Computed values

Compound, Functional, Result
film of face-centered cubic Pt(111) on triclinic In4Sn3O12(001), r2SCAN+rVV10, shortest nearest-neighbour distance across the interface 2.04 Å; potential step due to the interface dipole -0.10 eV
Pnma NiGe(001) on F-43m BN(100), r2SCAN+rVV10, shortest nearest-neighbour distance across the interface 1.90 Å; potential step due to the interface dipole 0.392 eV
Fm-3m Au(111) on Pm-3m Sr3BiN(110), r2SCAN+rVV10, shortest nearest-neighbour distance across the interface 2.94 Å
film of hexagonal Mg(10-11) on monoclinic Ga2O3(100), r2SCAN+rVV10, shortest nearest-neighbour distance across the interface 1.97 Å; potential step due to the interface dipole 0.0484 eV
P-6m2 ZrTe(10-10) on Cmc21 Bi2SiO5(100), r2SCAN+rVV10, shortest nearest-neighbour distance across the interface 3.21 Å
film of rhombohedral Zr3O(0001) on rhombohedral Bi2Te3(0001), r2SCAN+rVV10, shortest nearest-neighbour distance across the interface 2.82 Å
film of B35 CoSn(0001) on palmierite-type Ba3V2O8(0001), r2SCAN+rVV10, shortest nearest-neighbour distance across the interface 2.42 Å; potential step due to the interface dipole 2.49 eV
Im-3m Fe(100) on P4mm BaTiO3(100), r2SCAN+rVV10, shortest nearest-neighbour distance across the interface 1.90 Å; potential step due to the interface dipole -1.14 eV